Simulation summary

- monoclinic LuYH₂O₂S₂ in No. 6, (001) in-plane biaxial strain of +2.4%: TASK calculated electronic band gap 4.2 eV
- tetragonal PdRh₃Mg₄ in No. 139: r2SCAN meta-GGA calculated electronic band gap 0.0 eV
- trigonal HfGaInCl₆ in No. 149: HSE06 hybrid DFT calculated electronic band gap 3.6 eV
- cubic diplatinum silicide in No. 225: HSE06 hybrid DFT calculated electronic band gap 0.0 eV
- tetragonal BiYb₂K₂As in No. 99: HSE06 hybrid DFT calculated electronic band gap 1.3 eV
- cubic VKCs₂Br₆ in No. 225, in the Cs₂KVCl₆ lattice: DFT-LDA calculated electronic band gap 0.0 eV
- cubic Cu₆GeWSe₈ in No. 216: TPSSh calculated electronic band gap 0.8 eV; vs expt.: Cu6GeWSe8 (hexagonal): band gap = 1.59 eV (polycrystal)
- monoclinic Zr₂ZnAg₂F₁₄ in No. 12: r2SCAN meta-GGA calculated electronic band gap 1.1 eV
- Hf2AuC in R3m: HSE06 hybrid DFT calculated electronic band gap 0.0 eV
- trigonal Al₂InPSb₂ in No. 156: MS-B86bl (remark: doubtful: the gap is so narrow that the bands may be crossed or inverted) calculated electronic band gap 0.1 eV
- (110)-oriented tetragonal RhNb₄Ta₃ surface in No. 123, 4.6-Å-thick slab: HSE06 hybrid DFT calculated electronic band gap 0.0 eV
- Na3PTe4 in I-43m: r²SCAN+rVV10 calculated electronic band gap 0.0 eV